formula; space group; system; method; remark; theoretical bandgap [eV]
Tl2(SeH)Cl; P21/m; -; HSE; -; 1.98
CeNiAs (cerium nickel arsenide); P63/mmc; -; HSE; -; 0.00
BaPdP (barium palladium phosphide); P21/c; -; HSE; -; 0.50
ordered GaP0.75Sb0.25; P-43m; -; SOGGA11-X; -; 2.75
Nb-Ru-Co compound NbRuCo2; P4/mmm; shear strain of +1.5% between the [001] and [110] directions; HSE; -; 0.00
ZrTi2Ag; P4/mmm; -; r2SCAN+rVV10; -; 0.00
La3CuO2S3; Pnma; on the r2SCAN structure; r2SCAN0; -; 2.72
Rb3Cu2I5 (rubidium copper iodide); Immm; -; r²SCAN; -; 2.28
BaFeAsO6; P312; -; HSE; not the ground state; 2.78
C16H30Cl4N4O2U; P-1; -; r2SCAN+rVV10; -; 2.52
Na5GdMo4O16 (sodium gadolinium molybdenum oxide); I41/a; -; r²SCAN; -; 4.32
Mn2IrCo2PdGa2; P-4m2; -; PBEsol+DMFT; -; 0.00